Computed values

1. NiCuP (space group P4/nmm): r2SCAN meta-GGA energy above hull (E$_{hull}$) 61 meV atom⁻¹, E$_{coh}$ per atom 4.24 eV atom⁻¹, DOS at the Fermi level 0.60 per eV per atom, γ$_{bare}$ 4.26 mJ/(mol K²), density ρ 7.05 g/cm³
2. Zr$_{2}$TiS$_{4}$ (space group C2/m): r2SCAN meta-GGA energy above hull (E$_{hull}$) 54 meV atom⁻¹, E$_{coh}$ per atom 5.73 eV atom⁻¹, DOS at the Fermi level 0.38 per eV per atom, γ$_{bare}$ 6.23 mJ/(mol K²), density ρ 4.38 g/cm³
3. SnV$_{2}$Te$_{4}$ (space group C2/m): PBEsol+DMFT linear specific heat coefficient γ 17.010 mJ/(mol K²)
4. TiW$_{2}$Te$_{2}$Se$_{4}$ (space group P3m1): r2SCAN+rVV10 energy above hull (E$_{hull}$) 127 meV atom⁻¹, E$_{coh}$ per atom 4.73 eV atom⁻¹, DOS at the Fermi level 0.24 per eV per atom, γ$_{bare}$ 5.13 mJ/(mol K²), density ρ 7.84 g/cm³, E$_{form}$ (SOC) -0.542 eV atom⁻¹